Computed values

| crystal | symmetry | case | theory | cell volume per atom [Å^3/atom] |
|---|---|---|---|---|
| orthorhombic Co2 Tb2 Tl1 | Cmmm, No. 65 | - | r2SCAN | 21.2 |
| hexagonal Mg2 Ni3 Sn3 | P6_3/mcm, No. 193 | - | r2SCAN | 17.4 |
| Hf3InN | Cmcm | - | r2SCAN | 17.7 |
| orthorhombic H1 Ni1 Se2 | Pmn2_1, No. 31 | - | rev-vdW-DF2 | 16.9 |
| tetragonal Ba2 Cu1 N1 Pd1 | P4/mmm, No. 123 | - | r2SCAN | 23.6 |
| tetragonal Ba1 N2 Ti1 | P4/nmm, No. 129 | - | TPSS | 16.0 |
| cubic double perovskite Sr2MgTeO6 | Fm-3m | - | r2SCAN | 12.4 |
| tetragonal Cd1 In1 Ir2 | P4/mmm, No. 123 | - | AM05 | 16.3 |
| rhombohedral Ca1 S1 Sb1 Y1 | R3m, No. 160 | - | r2SCAN | 27.0 |
| triclinic Al1 La1 Se1 Te1 | P1, No. 1 | periodic 2/2 multilayer | PBEsol | 26.0 |
| monoclinic Co1 Ni8 Pt2 | C2/m, No. 12 | ε_biax = -0.5% in the (010) plane | EAM (force field) | 11.3 |
| Li4CaN2 | I41/amd | - | r2SCAN | 12.8 |
| tetragonal Al5 Cu1 Pd1 Sr1 | P4mm, No. 99 | - | r2SCAN | 19.1 |
| orthorhombic Cs1 Nb1 Se2 Te2 Tl2 | Fmm2, No. 42 | - | PET-OMat-S (machine-learned potential) | 38.6 |
| Ac2NpN2Te2 | C2/m | - | r2SCAN+rVV10 | 26.4 |
| monoclinic Bi4 Rb2 Se7 | P2_1/m, No. 11 | - | r2SCAN+rVV10 | 31.8 |
| Li7NbO6 | R3 | +2% biaxial strain in the (11-20) plane | PBEsol | 9.4 |
| hexagonal Fe6 Lu1 Sn6 | P6/mmm, No. 191 | - | r2SCAN | 17.3 |
| PbSnZnSe3 | Imm2 | - | PBEsol | 24.4 |
| ScZr3B | Pm-3m | - | r2SCAN | 21.4 |
| orthorhombic Ag1 Cu2 Y6 | Immm, No. 71 | - | r2SCAN | 25.9 |
| monoclinic O4 Pt1 Sn1 | P2/m, No. 10 | spin polarization neglected | r2SCAN | 11.5 |
| SrIrNi | Imma | - | r2SCAN | 17.8 |
| monoclinic Hf1 W1 | P2_1/m, No. 11 | - | r2SCAN | 18.4 |